La6CO5 (space group C2/m, monoclinic) was studied in DFT-r2SCAN, where its ε″ (interband, 3 eV) equals 1.9 and its ε″ (interband, 5 eV) equals 1.7. Within DFT-r2SCAN, CaSc2In3 (space group P4/mmm, tetragonal) is found to have an ε″ (interband, 3 eV) of 12 and an ε″ (interband, 5 eV) of 8.5. BaMn2Ga9 (space group P6/mmm) was studied in DFT-r2SCAN, where its ε″ (interband, 0.5 eV) equals 68, its ε″ (interband, 0.75 eV) equals 46, its ε″ (interband, 1 eV) equals 43, its ε″ (interband, 1.25 eV) equals 37, its ε″ (interband, 1.5 eV) equals 30 and its ε″ (interband, 2 eV) equals 26. In7Ga2Sn2 (space group C2/m, monoclinic) was studied in DFT-r2SCAN, where its ε″ (interband, 0.5 eV) equals 211, its ε″ (interband, 0.75 eV) equals 136, its ε″ (interband, 1 eV) equals 81, its ε″ (interband, 1.25 eV) equals 52, its ε″ (interband, 1.5 eV) equals 35 and its ε″ (interband, 2 eV) equals 18. Within DFT-r2SCAN, La8Zn2Ge (space group C2/m, monoclinic) is found to have an ε″ (interband, 3 eV) of 10 and an ε″ (interband, 5 eV) of 4.6. Within DFT-r2SCAN, Ir2Al3 (space group P-3m1, trigonal) is found to have an ε″ (interband, 0.5 eV) of 30, an ε″ (interband, 0.75 eV) of 20, an ε″ (interband, 1 eV) of 16, an ε″ (interband, 1.25 eV) of 27, an ε″ (interband, 1.5 eV) of 19 and an ε″ (interband, 2 eV) of 14. Hf3Rh4Al (space group P4/mmm, tetragonal) was studied in DFT-r2SCAN, where its ε″ (interband, 3 eV) equals 12 and its ε″ (interband, 5 eV) equals 14. Within DFT-r2SCAN, Y3Cu2 (space group Cmmm, orthorhombic) is found to have an ε″ (interband, 3 eV) of 7.7 and an ε″ (interband, 5 eV) of 4.6. Within DFT-r2SCAN, Nb6PdAu (space group Pm-3, cubic) is found to have an ε″ (interband, 3 eV) of 15 and an ε″ (interband, 5 eV) of 10. Ca3Ag2Sn (space group P-3m1, trigonal) was studied in DFT-r2SCAN, where its ε″ (interband, 0.5 eV) equals 51, its ε″ (interband, 0.75 eV) equals 48, its ε″ (interband, 1 eV) equals 53, its ε″ (interband, 1.25 eV) equals 29, its ε″ (interband, 1.5 eV) equals 16 and its ε″ (interband, 2 eV) equals 9.5. Within DFT-r2SCAN, Mg8AgZn2 (space group Immm, orthorhombic) is found to have an ε″ (interband, 0.5 eV) of 103, an ε″ (interband, 0.75 eV) of 45, an ε″ (interband, 1 eV) of 28, an ε″ (interband, 1.25 eV) of 42, an ε″ (interband, 1.5 eV) of 51 and an ε″ (interband, 2 eV) of 25. Sc3Co2Ru (space group P4/mmm, tetragonal) was studied in DFT-r2SCAN, where its ε″ (interband, 0.5 eV) equals 24, its ε″ (interband, 0.75 eV) equals 38, its ε″ (interband, 1 eV) equals 40, its ε″ (interband, 1.25 eV) equals 29, its ε″ (interband, 1.5 eV) equals 19 and its ε″ (interband, 2 eV) equals 15. Within DFT-r2SCAN, Cu15Zn4Ge (space group P4/mmm, tetragonal) is found to have an ε″ (interband, 3 eV) of 7.4 and an ε″ (interband, 5 eV) of 6.3. Ba2Au4InGa3 (space group P-4m2, tetragonal) was studied in DFT-r2SCAN, where its ε″ (interband, 3 eV) equals 5.9 and its ε″ (interband, 5 eV) equals 6.3. Within DFT-r2SCAN, HfZrCO (space group R3m, rhombohedral) is found to have an ε″ (interband, 3 eV) of 4.9 and an ε″ (interband, 5 eV) of 5.1. LiTb5Sn3 (space group P6_3/mcm, hexagonal) was studied in DFT-r2SCAN, where its ε″ (interband, 0.5 eV) equals 29, its ε″ (interband, 0.75 eV) equals 19, its ε″ (interband, 1 eV) equals 19, its ε″ (interband, 1.25 eV) equals 18, its ε″ (interband, 1.5 eV) equals 19 and its ε″ (interband, 2 eV) equals 16. NbZnGa (space group P4/nmm) was studied in DFT-r2SCAN, where its ε″ (interband, 3 eV) equals 19 and its ε″ (interband, 5 eV) equals 13. Within DFT-r2SCAN, Y2MgInC (space group P4/mmm, tetragonal) is found to have an ε″ (interband, 3 eV) of 13 and an ε″ (interband, 5 eV) of 6.1. Within r²SCAN+rVV10, Co3PtTe8 (space group C2/m, monoclinic) is found to have an ε″ (interband, 3 eV) of 12 and an ε″ (interband, 5 eV) of 7.2. Within r²SCAN+rVV10, Pt2IrTe6 (space group P-31m) is found to have an ε″ (interband, 3 eV) of 15 and an ε″ (interband, 5 eV) of 6.9. Within DFT-r2SCAN, Ag7Zn2Al3 (space group P2/m, monoclinic) is found to have an ε″ (interband, 3 eV) of 9.1 and an ε″ (interband, 5 eV) of 3.3. Within DFT-r2SCAN, La2Co (space group R-3m) is found to have an ε″ (interband, 0.5 eV) of 47, an ε″ (interband, 0.75 eV) of 33, an ε″ (interband, 1 eV) of 26, an ε″ (interband, 1.25 eV) of 26, an ε″ (interband, 1.5 eV) of 21 and an ε″ (interband, 2 eV) of 22. Within DFT-r2SCAN, HfTaCr4 (space group F-43m, cubic) is found to have an ε″ (interband, 0.5 eV) of 15, an ε″ (interband, 0.75 eV) of 20, an ε″ (interband, 1 eV) of 26, an ε″ (interband, 1.25 eV) of 33, an ε″ (interband, 1.5 eV) of 44 and an ε″ (interband, 2 eV) of 48. Within r²SCAN+rVV10, In4BiTe2 (space group C2/m, monoclinic) is found to have an ε″ (interband, 0.5 eV) of 51, an ε″ (interband, 0.75 eV) of 38, an ε″ (interband, 1 eV) of 27, an ε″ (interband, 1.25 eV) of 23, an ε″ (interband, 1.5 eV) of 19 and an ε″ (interband, 2 eV) of 15.